Computed values

Compound; Symmetry; Case; measured; Functional; Remark; Result
SiO2 (001) (P4_12_12) covered by orthorhombic GdAlO3 (100); -; -; -; r²SCAN+rVV10; -; shortest interatomic distance across the interface 1.60 Å
Nb3Rh; Pm-3n; -; -; sX-LDA; -; DOS near EF (about ±0.4 eV) 0.701 states/eV per atom
Y3Ag3TiS8; R-3m; -; -; HSE06+SOC; -; Seebeck coefficient S of the undoped material at 900 K 693 μV/K
Bi3LaTe6; P2_1/m; Bi interstitial, in the growth regime where the defect forms most readily; -; r²SCAN+rVV10 with HSE06 band edges; -; "E_f(q = +3, EF = E_VBM) -0.33 eV; E_f(q = +1, EF = E_VBM) 0.56 eV"
stannite ZnCu2SiTe4; I-42m; -0.75% axial strain in the [110] direction; unstrained ZnCu2SiTe4 (stannite, I-42m): a = 5.972, c = 11.797 Å (300 K), density 5.77 g/cm³ (300 K, X-ray); r2SCAN; -; "a 5.956 Å; c-axis length 11.95 Å; crystal density 5.727 g/cm³; mean distance to the closest neighbouring atom 2.567 Å; shortest Zn–X distance (X in the first shell) 2.664 Å; longest Zn–neighbour distance in the first coordination sphere 2.671 Å"
ZnCu3Ca3; C2/m; -; -; r2SCAN; -; electronic density of states at the Fermi level N(EF) 0.50 per eV per atom
cesium hexafluorotitanate(IV); Fm-3m; electrons; -; r²SCAN+SOC; The electrons are so heavy that they may hop rather than move in bands, which the calculation assumes; "highest power factor normalised by the relaxation time at 300 K 2.3 ×10¹⁰ W/(m K² s); highest power factor normalised by the relaxation time at 600 K 1.3 ×10¹⁰ W/(m K² s); highest power factor normalised by the relaxation time at 900 K 0.89 ×10¹⁰ W/(m K² s)"
Ba2Gd(CO3)2F3; Pbcn; -; -; r2SCAN; without LO-TO splitting; highest Γ-point phonon frequency 1585 cm^-1